Simulation summary

* Rb2ZnGeS4 (I-42m): PET-OMAD-S (machine-learned potential) volume of the conventional unit cell 389.5 Å³, number of formula units Z 2, volume per atom 24.34 Å³
* copper niobium sulfide (CuNbS3) (C2/m): r2SCAN volume of the conventional unit cell (Z = 8) 823.2 Å³
* NbPSe (Immm): BEEF-vdW volume of the conventional unit cell (12 atoms) 213.2 Å³
* BeZnSeTe (P222_1): PBEsol volume of the conventional unit cell (Z = 2) 177.5 Å³
* Hg6SSe5 (P3m1): PBEsol volume of the conventional unit cell 339.2 Å³, number of atoms in the cell 12
* cesium thallium copper oxide (CsTlCu2O2) (P-4m2): r²SCAN+U volume of the conventional unit cell (Z = 4) 534.5 Å³
* lanthanum nickel silicide (LaNi2Si2) (I4/mmm): rev-vdW-DF2 volume of the conventional unit cell 162.4 Å³, number of formula units Z 2
* Pd2Ge (Pnma): PET-OMat-S (machine-learned potential) volume of the conventional unit cell 186.0 Å³, number of atoms in the cell 12
* Zn2Lu2AlGaSe2Te6 (P1): HSE06 volume of the conventional unit cell (14 atoms) 459.0 Å³
* potassium palladium fluoride (K2PdF6) (P-3m1): SevenNet-l3i5 (machine-learned potential) volume of the conventional unit cell (Z = 1) 141.7 Å³
* Sb2AsS2 (C2/m): optB86b-vdW volume of the conventional unit cell 485.8 Å³, number of atoms in the cell 20, volume per atom 24.29 Å³
* Ba2InO3Cl (P4/nmm): MACE-MPA-0+D3(BJ) (machine-learned potential) volume of the conventional unit cell 276.2 Å³, number of formula units Z 2, volume per atom 19.73 Å³
* In2AlAs2Bi (Imm2): r2SCAN volume of the conventional unit cell (Z = 2) 354.5 Å³, volume per atom 29.54 Å³
* α-SnO (P4/nmm): r²SCAN+rVV10 volume of the conventional unit cell 68.57 Å³, number of formula units Z 2
* BaAsBS4 (C2/m): PET-MAD-S 1.6+D3(BJ) (machine-learned potential) volume of the conventional unit cell 698.3 Å³, number of atoms in the cell 28
* cobalt hafnium zirconium silicide (Co4HfZrSi4) (Cmmm): revPBE volume of the conventional unit cell (20 atoms) 274.0 Å³, volume per atom 13.70 Å³
* lithium iron oxide (Li5Fe3O8) (P2/m): r2SCAN volume of the conventional unit cell (Z = 1) 136.8 Å³
* K2CdTiO4 (I-4): PBEsol volume of the conventional unit cell (16 atoms) 277.2 Å³
* TiSi2O6 (C2): PBEsol volume of the conventional unit cell (18 atoms) 243.4 Å³
* RbY21Ni14Si14Cl14 (P-6): r²SCAN+rVV10 volume of the conventional unit cell 1484 Å³, number of atoms in the cell 64
* La2Ru2Ag (I4/mmm): PBE volume of the conventional unit cell 248.6 Å³, number of formula units Z 2
* La3AlC (Pm-3m): PBEsol volume of the conventional unit cell (Z = 1) 135.1 Å³
* Be4ZnTe5 (I-4m2): PET-OMat-S+D3(BJ) (machine-learned potential) volume of the conventional unit cell 459.4 Å³, number of formula units Z 2
* TaVMo2S6Se2 (Pm): r²SCAN+D3(BJ) volume of the conventional unit cell (Z = 1) 225.5 Å³
* Si3Ge2Sn (Imm2): PBE volume of the conventional unit cell (12 atoms) 285.6 Å³
* sodium cadmium gallium oxide (NaCd2GaO4) (I-42m): PBEsol+U volume of the conventional unit cell 232.0 Å³, number of formula units Z 2, volume per atom 14.50 Å³
* LuRuCH (Pmmm): r2SCAN volume of the conventional unit cell (Z = 1) 47.20 Å³
* CsCl-type BaS: PBEsol volume of the conventional unit cell (Z = 1) 54.00 Å³
* monoclinic ZrO2 (P21/c): PBE volume of the conventional unit cell (12 atoms) 144.2 Å³
* cesium thallium fluoride (CsTlF3) (C2/m): r²SCAN+rVV10 volume of the conventional unit cell 424.6 Å³, number of atoms in the cell 20
* LiLuF4 (Pnma): r2SCAN volume of the conventional unit cell (24 atoms) 260.4 Å³
* hafnium carbide (Hf2C) (Fd-3m): r2SCAN volume of the conventional unit cell (48 atoms) 789.6 Å³